LaSbO3 (space group P21/m); MACE-MPA-0 (machine-learned potential); unit-cell volume: 170.9 Å³; number of atoms in the cell: 10